Simulation summary

Zr₃TeBr₇ (#156) by r2SCAN+rVV10 -> mean Bader atomic volume of zirconium 14.9 Å³, mean Bader atomic volume of tellurium 39.9 Å³, mean Bader atomic volume of bromine 35.3 Å³